First-principles data

Mg₃Si₂O₅(OH)₄ (space group P31m), at 300 K; r2SCAN+rVV10; median speed (heat carriers along the best direction): 3.9 km/s
NiPdGaF₆ (space group C2/c), at 600 K; r2SCAN+U; median speed (heat carriers along the best direction): 1.5 km/s; median lifetime (heat carriers along the best direction): 3.5 ps
Sm₃AgSiS₇ (space group P6₃), at 300 K; r2SCAN; median speed (heat carriers along the worst direction): 1.8 km/s; median lifetime (heat carriers along the worst direction): 16 ps
VTe (space group P4/nmm), at 300 K; r2SCAN+rVV10; median speed (heat carriers along the worst direction): 1.1 km/s; median lifetime (heat carriers along the worst direction): 70 ps
Y2BiO2 (space group I4/mmm), at 600 K; r2SCAN; median speed (heat carriers along the best direction): 2.2 km/s; median lifetime (heat carriers along the best direction): 0.69 ps
SrRuIrO₆ (space group P312), at 600 K; r2SCAN; median speed (heat carriers along the best direction): 1.9 km/s; median lifetime (heat carriers along the best direction): 4.4 ps
MgHgSe₂ (space group Pmn2₁), at 300 K; r2SCAN+rVV10; median speed (heat carriers along the worst direction): 0.91 km/s; median lifetime (heat carriers along the worst direction): 6.9 ps
Pd(NO₃)₂ (space group P2₁/c), at 300 K; r2SCAN+rVV10; median speed (heat carriers along the best direction): 1.9 km/s
PdBr₂ (space group C2/c), at 600 K; r2SCAN+rVV10; median speed (heat carriers along the worst direction): 0.88 km/s; median lifetime (heat carriers along the worst direction): 4.8 ps
CsNp(PO₄)₂ (space group P3̄), at 300 K; r2SCAN; median speed (heat carriers along the worst direction): 1.1 km/s; median lifetime (heat carriers along the worst direction): 9.8 ps
BaAgB₉O₁₅ (space group R3c), at 300 K; r2SCAN; median speed (heat carriers along the best direction): 2.6 km/s
SiNF (space group Pmn2₁), at 300 K; r2SCAN+rVV10; median speed (heat carriers along the worst direction): 2.2 km/s; median lifetime (heat carriers along the worst direction): 24 ps
Ge(PO₄)F (space group Pnma), at 300 K; r2SCAN; median speed (heat carriers along the worst direction): 2.5 km/s; median lifetime (heat carriers along the worst direction): 16 ps
RbAgZrSeS₂ (space group P2₁/m), at 300 K; r2SCAN+rVV10; median speed (heat carriers along the worst direction): 1.4 km/s; median lifetime (heat carriers along the worst direction): 21 ps
KPtIO₆ (space group P312), at 300 K; r2SCAN; median speed (heat carriers along the best direction): 2.4 km/s; median lifetime (heat carriers along the best direction): 14 ps
BaLaCuO₂(BO₃) (space group P4bm), at 300 K; r2SCAN; median speed (heat carriers along the best direction): 2.1 km/s; median lifetime (heat carriers along the best direction): 3.9 ps
C₄H₄Li₂O₆ (space group C222₁), at 300 K; r2SCAN+rVV10; median speed (heat carriers): 2.5 km/s
open-framework Si (Si24), at 600 K; r2SCAN; median speed (heat carriers along the best direction): 3.7 km/s; median lifetime (heat carriers along the best direction): 23 ps
Ta₂S (space group Pbcm), at 300 K; r2SCAN; median speed (heat carriers along the best direction): 1.6 km/s; median lifetime (heat carriers along the best direction): 25 ps
BaGeTeO₆ (space group P3̄1c), at 300 K; r2SCAN; median speed (heat carriers along the best direction): 2.1 km/s; median lifetime (heat carriers along the best direction): 11 ps
SnP₂Se₃S₃ (space group R3), at 300 K; r2SCAN+rVV10; median speed (heat carriers along the worst direction): 1.4 km/s; median lifetime (heat carriers along the worst direction): 33 ps
WMoSe₃S (space group P6̄m2), at 600 K; r2SCAN+rVV10; median speed (heat carriers along the worst direction): 1.4 km/s; median lifetime (heat carriers along the worst direction): 72 ps
K₃Eu(PO₄)₂ (space group P2₁/m), at 300 K; r2SCAN; median speed (heat carriers): 2.6 km/s
CuIrF6 (space group P-1), at 600 K; r2SCAN; median speed (heat carriers along the best direction): 2.7 km/s; median lifetime (heat carriers along the best direction): 3.6 ps